palladium in Fm-3m; vdW-DF3-opt2; cell volume (4 atoms): 59.72 Å³